We ran r2SCAN+rVV10 with HSE06 band edges on Co replacing Cu in Cd1 Cu2 Ge1 S1 Te3 (space group Cm) (defect formation energy minimized over growth conditions) (remark: further charges may be stable) and found that its formation energy with Fermi level at valence band top (charge +1) is 0.39 eV, its formation energy with Fermi level at valence band top (charge 0) is 0.77 eV and its formation energy with Fermi level at valence band top (charge -1) is 2.12 eV.

When Cl8 Cs3 Hg2 Rb1 (space group P-3m1) is calculated with r2SCAN+rVV10, the mean Bader basin volume (Cs) is 42.6 Å³, the mean Bader basin volume (Rb) is 24.9 Å³, the mean Bader basin volume (Hg) is 25.3 Å³ and the mean Bader basin volume (Cl) is 37.3 Å³.

When Ge2 Mn2 U1 (space group I4/mmm) is calculated with LDA, the density of states within about 0.2 eV of the Fermi level is 2.018 states/eV per atom, the spin polarisation near the Fermi level is 34.17 % and the largest spin moment on one atom is 1.482 μB.

When Ti2MoRuN4 (space group P-6m2) is calculated with HISS, the density of states within about 0.2 eV of the Fermi level is 0.374 states/eV per atom.

We ran r²SCAN on Cl2 F4 Hf1 Rb2 (space group C2/m) and found that its lowest optical phonon at the zone centre (negative if imaginary) is 32.54 cm⁻¹, its mean electronic relative permittivity is 2.307 and its long-wavelength refractive index (mean over directions) is 1.519.

We ran r2SCAN+rVV10 on H-lanthanum borate(001) surface and found that its surface energy is 0.84 J/m².

We ran r2SCAN+U on MnTiSb2O8 (space group Cmmm) and found that its mean spins with what they induce (Mn) is 5 μB.

We ran r2SCAN+rVV10 on Sc2O3–ZrO2–HfO2 glass (32.5 mol% Sc2O3, 39.7 mol% ZrO2, 27.8 mol% HfO2) (remark: a learned potential made the glass; this method failed its lab check; its conductivities tend to be low) and found that its Allen-Feldman thermal conductivity (100 K) is 0.474 W/(m K), its Allen-Feldman thermal conductivity (150 K) is 0.689 W/(m K), its Allen-Feldman thermal conductivity (200 K) is 0.843 W/(m K), its Allen-Feldman thermal conductivity (250 K) is 0.950 W/(m K), its Allen-Feldman thermal conductivity (400 K) is 1.11 W/(m K) and its Allen-Feldman thermal conductivity (500 K) is 1.16 W/(m K).